crystal & space group & method & remark & net magnetic moment μ [μB per atom] \\
\hline
CsInPuSe3 (cesium indium plutonium selenide) & P21/m, no. 11 & r²SCAN+rVV10 & - & 0.8 \\
Be5CO5 & Cm, no. 8 & r2SCAN & - & 0.0 \\
Pd2US4 (palladium uranium sulfide) & I41/a, no. 88 & r2SCAN & - & 0.3 \\
FeK2Ge3Se8 & P21, no. 4 & vdW-DF-cx & in its own antiferromagnetic order & 0.0 \\
Ni-Co-Sn compound NiCo2Sn2 & P-6m2, no. 187 & LDA & not the ground state & 0.3 \\
AgCeBaSeS2 & Cmcm, no. 63 & r²SCAN+rVV10 & - & 0.0 \\
Fe-Al compound Fe4Al & I4/m, no. 87 & WC & - & 1.6 \\
Hf-Ru compound Hf3Ru2 & I4/mmm, no. 139 & r2SCAN & - & 0.0 \\
SrMo2O6 & P21/c & r2SCAN & - & 0.0 \\
AlWO4 (aluminum tungsten oxide) & Cmmm, no. 65 & r²SCAN+U & - & 0.0 \\
K2PaOsO6 (potassium protactinium osmium oxide) & Fm-3m, no. 225 & r2SCAN & - & 0.0 \\
LaMnGe (lanthanum manganese germanide) & P4/nmm, no. 129 & HSE06 & - & 1.3 \\
Zn2Ir2Co2TaHf & P-4m2, no. 115 & r2SCAN & - & 0.0 \\
Mn2Li2Si2O7 & Ama2, no. 40 & r²SCAN+U+rVV10 & - & 0.0 \\
Ca-Y-Ga compound CaYGa & Cmcm, no. 63 & r2SCAN & - & 0.1 \\
Os2Co3Ge (osmium cobalt germanide) & P-3m1, no. 164 & SCAN & - & 0.7 \\